- iron zinc carbide (Fe4ZnC2) (space group Pnma, #62): r2SCAN meta-GGA unit-cell volume 280.6 Å³, number of formula units Z 4
- AgYSSe (space group Cmm2, #35): BEEF-vdW unit-cell volume (Z = 4) 380.3 Å³, volume per atom 23.77 Å³